[r2SCAN+rVV10] PdTe₄ in P-3m1: volume = 27 Å3/atom
[r2SCAN+SOC] Zr4Ti2MoBi in Amm2: volume = 21 Å3/atom
[r²SCAN] Fe₄MnPSe₄ in P2/c: volume = 22 Å3/atom
[r²SCAN] La6Zn4AlGa in I4/mmm: volume = 27 Å3/atom
[PBEsol] Cs3F2Br in P-3m1, -4.5% biaxial strain in the (10-10) plane: volume = 31 Å3/atom
[r2SCAN+U+rVV10] PtVO4 in Cmmm: volume = 10 Å3/atom
[r²SCAN] CoMg₂Pd₉ in P4/mmm: volume = 15 Å3/atom
[HSE06] Mo₃Nb₅ in P4/mmm, P = 3 GPa: volume = 17 Å3/atom